{"formula": "CsCP", "sg": "R3m, rhombohedral", "xc": "DFT-r2SCAN", "theoretical band gap [eV]": 3.25}
{"formula": "SrNi2Si2N", "sg": "I4/mmm, tetragonal", "case": "+3% uniaxial strain along [100], other dimensions held", "xc": "DFT-PBEsol", "theoretical band gap [eV]": 0.00}
{"formula": "Cu3Se2Br", "sg": "Cc", "xc": "DFT-HSE06", "theoretical band gap [eV]": 0.00}
{"formula": "Pt5Cu7", "sg": "P2, monoclinic", "xc": "DFT-r2SCAN", "theoretical band gap [eV]": 0.00}
{"formula": "Li3VTe4", "sg": "P-43m", "xc": "DFT-HSE06", "theoretical band gap [eV]": 1.83}
{"formula": "MgHfYAg", "sg": "P4mm, tetragonal", "case": "on the lattice of MgHfZrAg", "xc": "DFT-r2SCAN", "theoretical band gap [eV]": 0.00}
{"formula": "Hf2CoCu", "sg": "Fm-3m, cubic", "xc": "DFT-r2SCAN", "theoretical band gap [eV]": 0.00}
{"formula": "Ca4MnO5", "sg": "C2/m, monoclinic", "xc": "DFT-HSE06", "theoretical band gap [eV]": 4.41}
{"formula": "LaPtNbO6", "sg": "P21/c, monoclinic", "xc": "DFT-HSE06", "theoretical band gap [eV]": 3.07}
{"formula": "PmHICl", "sg": "R3m", "xc": "DFT-HSE06", "remark": "4f levels left out", "theoretical band gap [eV]": 4.32}
{"formula": "TiW2O7", "sg": "P21, monoclinic", "xc": "r2SCAN+U+rVV10", "theoretical band gap [eV]": 0.30}
{"formula": "CdHfF6", "sg": "Fm-3m", "xc": "MS2", "theoretical band gap [eV]": 6.19}
{"formula": "BaSrGeS4", "sg": "P21/m, monoclinic", "xc": "DFT-HSE06", "theoretical band gap [eV]": 3.54}
{"formula": "Pu3O8", "sg": "Cmcm, orthorhombic", "xc": "DFT-HSE06", "theoretical band gap [eV]": 1.41}
{"formula": "KNa2YCl6", "sg": "R3, rhombohedral", "case": "-3% biaxial strain in the (0001) plane", "xc": "MN12-SX", "theoretical band gap [eV]": 6.30}
{"formula": "Li2TlBr3", "sg": "P-4m2", "xc": "DFT-HSE06", "theoretical band gap [eV]": 4.22}
{"formula": "Ba2EuTaO6", "sg": "R-3, rhombohedral", "xc": "DFT-HSE06", "theoretical band gap [eV]": 3.68}
{"formula": "RbKO", "sg": "R-3m, rhombohedral", "xc": "DD-r2SCANH", "theoretical band gap [eV]": 4.08}
{"formula": "K2Li2TiSe4", "sg": "I-42m", "xc": "DFT-HSE06", "theoretical band gap [eV]": 3.23}
{"formula": "tetragonal PbO", "case": "+2% uniaxial strain along [100], other dimensions held", "xc": "vdW-DF3-opt2", "theoretical band gap [eV]": 1.34, "experiment": "unstrained PbO (litharge (α, tetragonal), P4/nmm): band gap 1.9 eV"}
{"formula": "CdIn2SnO6", "sg": "R3", "xc": "DFT-r2SCAN", "theoretical band gap [eV]": 1.59}
{"formula": "CdIn2CrCl6", "sg": "I4/m", "xc": "DFT-HSE06", "theoretical band gap [eV]": 2.51}
{"formula": "Ba2HfO4", "sg": "Pbam, orthorhombic", "xc": "DFT-r2SCAN", "theoretical band gap [eV]": 3.45}
{"formula": "Ge5SiN8", "sg": "F-43m, cubic", "case": "-1.5% biaxial strain in the (111) plane", "xc": "DFT-HSE06", "theoretical band gap [eV]": 3.32}